Within r2SCAN, NdCoSi3 (I4mm) is found to have a molar heat capacity at constant volume at 50 K of 20.5 J/(mol K), a molar heat capacity at constant volume at 100 K of 57.0 J/(mol K), a molar heat capacity at constant volume at 200 K of 97.0 J/(mol K), a molar heat capacity at constant volume at 298 K of 110.5 J/(mol K), a molar heat capacity at constant volume at 600 K of 121.0 J/(mol K) and a molar heat capacity at constant volume at 1000 K of 123.5 J/(mol K).
orthorhombic intermetallic FeNiPt$_4$ (No. 65) was studied in r2SCAN, where its energy above the ground-state hull equals 0.0 meV/atom, its cohesive energy E$_c$ equals 5.60 eV/atom, its Fermi-level density of states equals 0.53 per eV per atom, its unrenormalized Sommerfeld coefficient γ$_0$ equals 7.44 mJ/(mol K²), its mass density equals 17.55 g/cm^3 and its E$_{form}$ (SOC) equals -0.244 eV/atom.
VAsTe4 (C2/m) was studied in r2SCAN+rVV10, where its energy above the ground-state hull equals 89 meV/atom, its cohesive energy E$_c$ equals 3.19 eV/atom, its Fermi-level density of states equals 0.31 per eV per atom, its unrenormalized Sommerfeld coefficient γ$_0$ equals 4.38 mJ/(mol K²), its mass density equals 6.26 g/cm^3 and its E$_{form}$ (SOC) equals -0.190 eV/atom.
Within r2SCAN, quasi-harmonic to first order, at constant pressure, with the electrons' part, if any, tetragonal TiSiAs (No. 129) is found to have a r2SCAN-calculated heat capacity Cp at 300 K of 68.4 J/(mol K).
Within PBEsol+DMFT, trigonal Ti$_3$VC$_2$P$_2$ (No. 164) is found to have an electronic specific heat coefficient C$_{el}$/T of 9.744 mJ/(mol K²).
LaNiPuS4 (P21/m) was studied in r2SCAN, where its energy above the ground-state hull equals 74 meV/atom, its cohesive energy E$_c$ equals 5.12 eV/atom, its Fermi-level density of states equals 0.56 per eV per atom, its unrenormalized Sommerfeld coefficient γ$_0$ equals 9.24 mJ/(mol K²), its mass density equals 6.48 g/cm^3 and its E$_{form}$ (SOC) equals -1.735 eV/atom.
Within r2SCAN, orthorhombic intermetallic Ta$_5$Ru$_6$Pd (No. 71) is found to have an energy above the ground-state hull of 30 meV/atom, a cohesive energy E$_c$ of 7.20 eV/atom, a Fermi-level density of states of 0.48 per eV per atom, an unrenormalized Sommerfeld coefficient γ$_0$ of 13.7 mJ/(mol K²), a mass density of 14.43 g/cm^3 and an E$_{form}$ (SOC) of -0.401 eV/atom.
Within r2SCAN, Zn4Ga5Al (P-1) is found to have an energy above the ground-state hull of 86 meV/atom, a cohesive energy E$_c$ of 2.28 eV/atom, a Fermi-level density of states of 0.27 per eV per atom, an unrenormalized Sommerfeld coefficient γ$_0$ of 6.4 mJ/(mol K²) and a mass density of 6.14 g/cm^3.